At the r²SCAN level, VMoRh6 (P-6m2) shows a volume of 13.7 Å³ per atom.

According to r²SCAN+U, CsNpBr6 (R-3m) has a sizes of spin moments (with spin-orbit coupling, Np) of 2.29 μB.

According to r²SCAN with spin–orbit coupling, mobile electrons in Zn2ScSbO6 (R3) has a highest power factor over relaxation time (300 K) of 2.4 ×10¹⁰ W/(m K² s), a highest power factor over relaxation time (600 K) of 6.6 ×10¹⁰ W/(m K² s) and a highest power factor over relaxation time (900 K) of 12 ×10¹⁰ W/(m K² s).

According to r²SCAN, the Pt5Ga3(111) surface (Cmmm) has a work function of 4.87 eV.